Calculated properties

- MgNiBO<sub>4</sub> in Pnma, orthorhombic, double counting: following, bands: r2scan, kelvin: 600: r²SCAN+DMFT at 600 K, paramagnetic maximum persistent local magnetic moment along one axis in the paramagnetic state (DMFT) 0.97 μ_B